When lithium calcium silicate (Li2CaSiO4) (I-42m, tetragonal) is calculated with r2SCAN, the constant-volume specific heat (Cv, 298 K) is 0.936 J/(g K). We ran HSE06 on Tl3Pb2SbS6 (C2/m) and found that its calculated min. direct gap is 0.89 eV, its calculated band gap including spin-orbit coupling is 0.54 eV and its calculated lowest direct energy gap with spin–orbit effects is 0.86 eV. We ran PBEsol on SnSb3 (I4/mmm) and found that its bulk modulus K is 62 GPa. When SrOCl (C2/m) is calculated with DD-r2SCANH, the calculated bandgap energy is 6.82 eV. We ran r2SCAN + SOC on electrons in Si2Se (Cmcm) (remark: The undoped crystal's own electrons and holes change the coefficient by 10 μV/K or more up to 10¹⁹ per cm³ at 300 K, up to 10¹⁹ at 600 K and up to 10²⁰ at 900 K, and the second set's often at heavier doping and lower temperature too. Those values hang on the gap, and on giving electrons and holes the same relaxation time. r2SCAN usually makes a gap too narrow. HSE06 gives these bands a gap of 0.50 eV) and found that its maximum PF/τ at room temperature is 6.9 ×10¹⁰ W/(m K² s), its maximum PF/τ at 600 K is 17 ×10¹⁰ W/(m K² s) and its maximum PF/τ at 900 K is 35 ×10¹⁰ W/(m K² s). When WMo2 (I4/mmm, tetragonal) is calculated with r2SCAN, the W-5d N(EF) per eV per W atom is 0.37 and the Mo-4d N(EF) per eV per Mo atom is 0.46. When KBi5Nb4O18 (Cm, monoclinic) is calculated with r2SCAN+rVV10, the calculated bandgap energy is 3.12 eV. We ran r2SCAN+rVV10 on PdSe6I2 (P-1, triclinic) and found that its E above hull is 3 meV/atom, its cohesive energy (E_coh) is 2.72 eV/atom, its mass per unit volume is 5.37 g/cc and its energy of formation including the spin-orbit interaction is -0.103 eV/atom. We ran PET-OMat-S (machine-learned potential) on TiNbCu (P4/nmm, tetragonal) and found that its lowest optical phonon frequency at Γ (imaginary shown as negative) is 89.21 cm-1. When RbSO2H (C2/m) is calculated with PBEsol, the calculated maximum gap around the Fermi energy is 3.407 eV and the calculated electronic gap between occupied and empty levels is 3.407 eV. When I4/mcm Hf2Si(211) on R-3m RbSmS2(0001) is calculated with r2SCAN+rVV10 with HSE06 band edges (remark: this method failed a lab check: a barrier's change between two metals on one substrate; 4f levels left out), the Schottky barrier Φn is 2.83 eV and the Schottky barrier Φp is 0.264 eV. When F vacancy in Na3Sn2ClF6 (R-3c) is calculated with r2SCAN with HSE06 band edges, the unpaired-electron count n_unp at a net charge of +1 is 0.00, the unpaired-electron count n_unp at a net charge of 0 is 1 and the unpaired-electron count n_unp at a net charge of -1 is 0.00. We ran r2SCAN on a neutral vacancy on the Ca sublattice in Ca6Au5 (Immm, orthorhombic) (4g site at (0, 0.25, 0), under Ca-rich conditions) and found that its formation energy is 1.36 eV. We ran r2SCAN + SOC on free carriers (electrons) in guanidinium tribromocadmate (CdCN3H6Br3) (C2/c, monoclinic) and found that its maximum PF/τ at room temperature is 2.8 ×10¹⁰ W/(m K² s), its maximum PF/τ at 600 K is 7.5 ×10¹⁰ W/(m K² s) and its maximum PF/τ at 900 K is 13 ×10¹⁰ W/(m K² s). When Sc2VO5 (Pna21) is calculated with r2SCAN+U, the n(Sc 3d) per atom summed over filled states is 1.1, the scandium 3d band centre (filled states only, valence band top at zero) is -4.04 eV, the n(V 3d) per atom summed over filled states is 2.9, the vanadium 3d band centre (filled states only, valence band top at zero) is -3.89 eV, the n(O 2p) per atom summed over filled states is 4.9 and the oxygen 2p band centre (filled states only, valence band top at zero) is -3.77 eV. We ran r2SCAN on NaAgPtF6 (P-31c) and found that its conduction-band density-of-states effective mass is 5.4 mₑ, its conduction-band effective DOS at room temperature is 3.1e+20 cm^-3, its energy of the next conduction band above the lowest one is 0.11 eV, its effective mass (holes) is 3.5 mₑ, its density-of-states mass md* for holes is 9.1 mₑ and its effective density of states for holes at room temperature is 6.9e+20 cm^-3. When hexagonal CsMgPO4·6H2O is calculated with r2SCAN and r2SCAN+rVV10 (remark: has imaginary modes), the highest polar LO phonon frequency is 3355 cm-1. When LiReO3 (R3c) is calculated with r2SCAN+rVV10, the net spin moment is 0.00 μ_B/atom. When IrSI (Pmmn, orthorhombic) is calculated with r2SCAN+rVV10, the EFG Vzz (S) is -2.39 ×10²¹ V/m², the asymmetry parameter η of the S EFG tensor is 0.07, the magnitude of the S quadrupole coupling constant is 4.02 MHz, the position of the highest-frequency peak in the sulfur NQR spectrum is 2.01 MHz, the EFG Vzz (I) is -57.5 ×10²¹ V/m² and the asymmetry parameter η of the I EFG tensor is 0.06. We ran r2SCAN on ordered In0.5Ga0.5F3 (R-3, rhombohedral) and found that its high-frequency dielectric constant ε∞ (r2SCAN) is 2.29. We ran r2SCAN on Hf3ZrSb2P2 (P3m1) and found that its EFG Vzz (Zr) is -1.63 ×10²¹ V/m², its asymmetry parameter η of the Zr EFG tensor is 0.00, its magnitude of the Zr quadrupole coupling constant is 6.94 MHz and its position of the highest-frequency peak in the zirconium NQR spectrum is 2.08 MHz. We ran r2SCAN+rVV10 on Co(0001) on CdF2(111) (fluorite type) (remark: this method failed a lab check: a work of adhesion's change between two substrates) and found that its ideal work of separation is 0.89 J m⁻², its W_adh (upper limit 2 × metal surface energy) is 0.89 J m⁻² and its Young–Dupré contact angle is 131 deg. When CsCaInCl6 (P312) is calculated with r2SCAN+rVV10, the energy separation between the two highest valence bands is 0.00 eV. We ran HISS on Cs2GeF2Cl4 (I4/mmm, tetragonal) (at 2 gigapascals) and found that its calculated lowest direct bandgap is 4.950 eV. When Ta on Y's site in YAG (Y3Al5O12) (Ia-3d) is calculated with r2SCAN with HSE06 band edges, the zero-phonon line (ZPL) for hole capture at q = +1 is 3.56 eV, the Franck-Condon shift dFC for capture of a hole by a center of charge +1 is 0.90 eV, the mean energy of the phonons coupled to hole capture by a centre of charge +1 is 78 meV, the lower-bound estimate of the Huang–Rhys parameter S for hole trapping in charge state +1 is 11.6, the classical NMP hole-capture barrier (initial charge state +1) is 1.96 eV and the PL band maximum ħω_max for radiative capture of a VBM hole in charge state +1 is 2.66 eV. When CoWMo6 (C2/m) is calculated with rev-vdW-DF2 (remark: not the ground state), the density of states within about 0.4 eV of the Fermi energy is 0.879 states/eV per atom, the DOS spin polarization near EF is -10.54 % and the max. atomic spin moment ms is 1.362 Bohr magnetons. We ran r2SCAN+rVV10 on ScCl5 (P2/m, monoclinic) and found that its E above hull is 65 meV/atom, its cohesive energy (E_coh) is 3.47 eV/atom and its mass per unit volume is 2.24 g/cc. We ran r2SCAN shifted to the HSE06 gap on LaAc(BO3)2 (C2/c, monoclinic) and found that its direct absorption edge (α = 1 μm⁻¹) is 6.70 eV, its calculated optical absorption onset relative to Eg is 0.47 eV, its direct absorption edge (α = 10 μm⁻¹) is 7.20 eV, its direct optical absorption coefficient α at λ = 589 nm is 0.00 per μm and its limiting efficiency of a 0.5-micrometre-thick solar cell based on the direct absorption spectrum is 0.0 %. We ran HSE06 on BaSrIn2Sn2H2 (Pc, monoclinic) ((2,2) superlattice) and found that its Sr–neighbour distance averaged over the 3 closest atoms is 2.711 angstrom and its Ba–neighbour distance averaged over the 3 closest atoms is 2.791 angstrom. We ran LDA on FePdPt2 (P4/mmm, tetragonal) (+0.75% [110] uniaxial strain) (remark: doubtful) and found that its mean magnitude of the group velocity on the Fermi surface is 2.569 10⁵ m/s and its DOS spin polarization near EF is -46.97 %. When Fr2GeS3 (C2/m) is calculated with r2SCAN+rVV10, the volume is 34.9 Å³/atom. When orthorhombic AlGaN2(010) [wurtzite (10-10)] on trigonal SrZn2P2(10-11) is calculated with r2SCAN+rVV10, the ideal work of separation is 1.06 J m⁻², the d_min (film–substrate) is 1.98 angstrom and the interface dipole potential is 0.88 eV.